{"formula": "Ni3Pd2Co3", "sg": "#160", "xc": "PBEsol", "unit-cell volume (hexagonal axes, 24 atoms) [Å³]": 279.3}
{"formula": "Al6NP2As3", "sg": "P3m1", "xc": "PET-OMat-S (machine-learned potential)", "unit-cell volume (12 atoms) [Å³]": 244.0, "volume per atom [Å³]": 20.34}
{"formula": "Mo2ZrHfS8", "sg": "#6", "xc": "PBE+D3(BJ)", "unit-cell volume (12 atoms) [Å³]": 228.4, "volume per atom [Å³]": 19.04}
{"formula": "TiTaSiGe", "sg": "Pmm2", "xc": "PBEsol", "unit-cell volume (8 atoms) [Å³]": 123.7, "volume per atom [Å³]": 15.46}